Simulation summary

Task: estimate the DFT-r2SCAN result for rhombohedral Ti2Cr3Mn in #166.
Answer: resistivity times mean free path along worst axis 57.4 ×10⁻¹⁶ Ω m²

Q: What does r2SCAN+rVV10 give for Cs3In2Cl9 in R-3c?
A: The rms displacement along one axis at 0 K (Cs) is 0.051 Å, the rms displacement along one axis at 0 K (In) is 0.043 Å and the rms displacement along one axis at 0 K (Cl) is 0.064 Å.

Task: estimate the r2SCAN+rVV10 result for monoclinic PdSnTe4 in #10.
Answer: mean Bader basin volume (Pd) 18.7 Å³, mean Bader basin volume (Sn) 22.1 Å³ and mean Bader basin volume (Te) 30.9 Å³

Q: What does DFT-r2SCAN give for trigonal NaAgGeF6 in #163?
A: The field gradient Vzz (Ge) is 0.82 ×10²¹ V/m², the field gradient's asymmetry (Ge) is 0.00, the quadrupole coupling size (Ge) is 3.89 MHz, the highest NQR line (Ge) is 0.649 MHz, the field gradient Vzz (F) is 13.7 ×10²¹ V/m² and the field gradient's asymmetry (F) is 0.19.